Simulation summary

| formula | space group | method | Re(ε) at 633 nm | imaginary relative permittivity (2nk) at 633 nm |
|---|---|---|---|---|
| MgMo4Ir5 | P4/mmm | DFT (r2SCAN) | -0.77 | 36 |
| MnGa | I4/mmm | DFT (r2SCAN) | -1.3 | 24 |
| Pd3GeAs | Pmc21 | DFT (r2SCAN) | -4.2 | 17 |
| Cu3Zn | Pm-3m | DFT (r2SCAN) | -14 | 4.0 |
| VAl | Pmma | DFT (r2SCAN) | 1.6 | 21 |
| La4Mg3 | I4/mmm | DFT (r2SCAN) | -13 | 20 |
| Ba3PdAu | C2/m | DFT (r2SCAN) | 0.35 | 7.8 |
| CuAl5 | P4/mmm | DFT (r2SCAN) | -30 | 38 |
| Fe3GaAl | R-3m | DFT (r2SCAN) | -4.1 | 25 |